DFT-r2SCAN run on Zr3Al3C in Fd-3m, interstitial Ni finished: E_b of one added Ni atom = -1.33 eV, relaxation volume Ω_rel of an interstitial nickel atom = 12.6 Å³, ΔM_tot of the cell on adding one Ni atom = 0.00 μB